First-principles data

We ran r2SCAN on a small hole polaron in Cd(HF)(AsF₆)₂ (P2₁/c) and found that its trapping energy is 2.25 eV, its level above valence band is 5.33 eV and its distortion energy is 3.08 eV.